Crystal  Symmetry  Functional  Cell volume per atom [Å^3/atom]
rhombohedral MgSiCl6  R-3  r2SCAN  21.0
hexagonal Hf6RhBi2  P-62m  r2SCAN  21.8
tetragonal Na2Mg2PAs  P4mm  r2SCAN  21.9
Cu2GeO3  Cmc21  PBEsol  12.4